First-principles data

HSE gives holes in LiHoS2 in R-3m a Seebeck coefficient at 600 K (doping 1e+18 per cm³) of 653 μV/K, a Seebeck coefficient at 600 K (doping 1e+19 per cm³) of 455 μV/K, a Seebeck coefficient at 600 K (doping 1e+20 per cm³) of 260 μV/K and a Seebeck coefficient at 600 K (doping 1e+21 per cm³) of 109 μV/K.

r²SCAN + spin-orbit coupling predicts that p-type conduction in orthorhombic Ba(OH)₂·H₂O in Pmc2₁ has a Seebeck coefficient at 600 K (doping 1e+18 per cm³) of 840 μV/K, a Seebeck coefficient at 600 K (doping 1e+19 per cm³) of 642 μV/K, a Seebeck coefficient at 600 K (doping 1e+20 per cm³) of 444 μV/K and a Seebeck coefficient at 600 K (doping 1e+21 per cm³) of 251 μV/K.

r²SCAN + spin-orbit coupling gives p-type conduction in trigonal CsCu₃O₂ in P-3m1 a Seebeck coefficient at 600 K (doping 1e+18 per cm³) of 711 μV/K, a Seebeck coefficient at 600 K (doping 1e+19 per cm³) of 514 μV/K, a Seebeck coefficient at 600 K (doping 1e+20 per cm³) of 318 μV/K and a Seebeck coefficient at 600 K (doping 1e+21 per cm³) of 138 μV/K.

HSE06 + spin-orbit coupling predicts that p-type conduction in monoclinic NaMg(SO₄)F·2H₂O in P2₁/m (remark: The holes are so heavy that they may hop rather than move in bands, which the calculation assumes) has a Seebeck coefficient at 600 K (doping 1e+18 per cm³) of 802 μV/K, a Seebeck coefficient at 600 K (doping 1e+19 per cm³) of 604 μV/K, a Seebeck coefficient at 600 K (doping 1e+20 per cm³) of 405 μV/K and a Seebeck coefficient at 600 K (doping 1e+21 per cm³) of 206 μV/K.

HSE06 + spin-orbit coupling predicts that electrons in BiCuOS in P4/nmm has a Seebeck coefficient at 600 K (doping 1e+18 per cm³) of -460 μV/K, a Seebeck coefficient at 600 K (doping 1e+19 per cm³) of -272 μV/K and a Seebeck coefficient at 600 K (doping 1e+20 per cm³) of -138 μV/K.

r²SCAN + spin-orbit coupling predicts that electrons in AgScMo2O8 in P-3m1 has a Seebeck coefficient at 600 K (doping 1e+18 per cm³) of -788 μV/K, a Seebeck coefficient at 600 K (doping 1e+19 per cm³) of -590 μV/K, a Seebeck coefficient at 600 K (doping 1e+20 per cm³) of -392 μV/K and a Seebeck coefficient at 600 K (doping 1e+21 per cm³) of -198 μV/K.

HSE06 + spin-orbit coupling gives electrons as charge carriers in monoclinic MgBe₂Se₃ in Cc a Seebeck coefficient at 600 K (doping 1e+18 per cm³) of -477 μV/K, a Seebeck coefficient at 600 K (doping 1e+19 per cm³) of -284 μV/K and a Seebeck coefficient at 600 K (doping 1e+20 per cm³) of -140 μV/K.

r²SCAN + spin-orbit coupling gives holes in MgHg4Se5 in I-4m2 (remark: The undoped crystal's own electrons and holes change the coefficient by 10 μV/K or more up to 10¹⁹ per cm³ at 300 K, up to 10²⁰ at 600 K and up to 10²⁰ at 900 K, and the second set's often at heavier doping and lower temperature too. Those values, of which some even have their sign reversed, hang on the gap, and on giving electrons and holes the same relaxation time. r2SCAN can close a real gap. HSE06 gives these bands a gap of 0.32 eV) a Seebeck coefficient at 600 K (doping 1e+18 per cm³) of -70 μV/K, a Seebeck coefficient at 600 K (doping 1e+20 per cm³) of 191 μV/K and a Seebeck coefficient at 600 K (doping 1e+21 per cm³) of 88 μV/K.